Calculated properties

Task: estimate the r2SCAN result for Au₈Sn (space group Immm).
Answer: average interband contribution to Im(ε) in the 800–2500 nm range 42

Task: estimate the r2SCAN result for Th₂PtP₂ (space group P6₃/mmc).
Answer: average interband contribution to Im(ε) in the 800–2500 nm range 32

Task: estimate the r2SCAN result for NbCrB (space group Pnma).
Answer: average interband contribution to Im(ε) in the 800–2500 nm range 43

Task: estimate the r2SCAN result for EuAuGe (space group Imm2).
Answer: average interband contribution to Im(ε) in the 800–2500 nm range 23

Task: estimate the r2SCAN result for Y2ScIn9 (space group P4/mmm).
Answer: average interband contribution to Im(ε) in the 800–2500 nm range 36

Q: What does r2SCAN give for HfTa₄Mn₅ (space group P4/mmm)?
A: The average interband contribution to Im(ε) in the 800–2500 nm range is 14.

Task: estimate the r2SCAN result for TaNi₂Ir (space group P4/mmm).
Answer: average interband contribution to Im(ε) in the 800–2500 nm range 29

Q: What does r2SCAN give for TmPd2Si (space group Pnma)?
A: The average interband contribution to Im(ε) in the 800–2500 nm range is 31.